crystal  symmetry  method  result
CsAlH5As3O12  Cc  r²SCAN  mean Bader atomic volume of cesium 36.5 Å3; mean Bader atomic volume of aluminum 3.2 Å3; mean Bader atomic volume of hydrogen 1.7 Å3; mean Bader atomic volume of arsenic 7.4 Å3; mean Bader atomic volume of oxygen 15.7 Å3
Ba3GdTiS6  R-3c  r2SCAN+rVV10  convex hull distance ΔE_hull 0.0 meV/atom; E_coh 5.45 eV atom⁻¹; density 4.73 g/cm³